{"compound": "HgPtCl6", "space_group": "C2/c", "method": "r2SCAN+rVV10", "volume [Å3/atom]": 23.9}
{"compound": "cubic Pt(111) deposited on tetragonal In2S3(001), fit 2", "method": "r2SCAN+rVV10", "remark": "this method failed a lab check: work of separation", "work of separation [J/m2]": 1.43}
{"compound": "Ta2Te2Se", "space_group": "C2/m", "method": "r2SCAN+rVV10", "R(450 nm) [%]": 39, "R(550 nm) [%]": 39, "R(633 nm) [%]": 37, "R(650 nm) [%]": 36}
{"compound": "Be4Te3Se", "space_group": "P-4m2", "system": "N on Se's site, in the growth that favours it most", "method": "r2SCAN with HSE06 band edges", "defect formation energy at mid-gap [eV]": 1.50}
{"compound": "Pd3FeAg2", "space_group": "P4/mmm", "method": "r2SCAN", "D(E) averaged from about 0.4 eV below to about 0.4 eV above EF [states/eV per atom]": 0.486, "spin polarization near the Fermi level [%]": -40.46, "maximum spin magnetic moment on a single atom [Bohr magnetons]": 3.473}
{"compound": "Ba2LaCu5S6", "space_group": "C2/m", "method": "r2SCAN", "size of the La NMR quadrupolar coupling CQ [MHz]": 16.3, "highest-frequency La NQR line [MHz]": 3.50}
{"compound": "Sr3IrO6", "space_group": "P21/c", "system": "(10-1) surface, ending in O over O, from the bulk band edges", "method": "HSE06", "E_vac − E_VBM [eV]": 6.08}
{"compound": "V5Cr4Al", "space_group": "P4/mmm", "method": "r2SCAN + SOC", "magnetocrystalline anisotropy coefficient [MJ/m³]": -0.28, "magneto-crystalline anisotropy energy E_MCA [meV per magnetic atom]": -0.025}
{"compound": "cotunnite HfO2", "space_group": "Pnma", "system": "free carriers (electrons)", "method": "HSE06 + SOC", "peak τ-scaled power factor σS²/τ at 300 K [×10¹⁰ W/(m K² s)]": 4.4, "peak τ-scaled power factor σS²/τ at 600 K [×10¹⁰ W/(m K² s)]": 12, "peak τ-scaled power factor σS²/τ at 900 K [×10¹⁰ W/(m K² s)]": 20}
{"compound": "LaHoPdSe3", "space_group": "P21/m", "method": "r2SCAN", "formation energy [eV/atom]": -1.88}
{"compound": "Ag3Au2Ga", "space_group": "Pmm2", "method": "r2SCAN", "unscreened plasma energy of the conduction electrons [eV]": 6.64, "minimum unscreened plasma energy over polarizations [eV]": 6.00, "Q_LSP (−ε′/ε″) at 633 nm": 1.4, "absorptance averaged over the solar spectrum in the opaque limit [%]": 24, "daylight transmission at 10 nm thickness [%]": 34, "bandwidth of hyperbolic dispersion [eV]": 0.00}
{"compound": "tetragonal BaO2", "space_group": "I4/mmm", "method": "r2SCAN", "thermal expansion coefficient along the a axis at 300 K [ppm/°C]": 32.0, "coefficient of linear thermal expansion (CLTE) parallel to b at 300 K [ppm/°C]": 32.0, "axial thermal expansivity αc at 300 K [ppm/°C]": 7.5}
{"compound": "RbAgPuS3", "space_group": "Cmcm", "method": "r2SCAN+rVV10", "separation of the two highest valence bands in the VBM spin channel [eV]": 0.19}
{"compound": "YPt2GaSi", "space_group": "P4/nmm", "method": "r2SCAN", "shear modulus μ [GPa]": 36.0, "elastic modulus [GPa]": 100, "Poisson's ratio": 0.39, "D_calc [g/cm3]": 10.8, "hydrostatic bulk modulus [GPa]": 153, "Ranganathan–Ostoja-Starzewski anisotropy index": 3.0}
{"compound": "SrPtGa", "space_group": "P-6m2", "system": "neutral N_i center, 24-atom supercell, elemental reference states", "method": "LDA", "remark": "doubtful: it includes the strain energy of another functional's geometry", "formation energy E_f [eV]": -1.19}
{"compound": "ZrNbFe2", "space_group": "Fm-3m", "method": "r2SCAN", "Fermi-level DOS projected onto Zr 4d orbitals (per eV per Zr atom)": 0.59, "Fermi-level DOS projected onto Nb 4d orbitals (per eV per Nb atom)": 0.74, "Fermi-level DOS projected onto Fe 3d orbitals (per eV per Fe atom)": 0.57}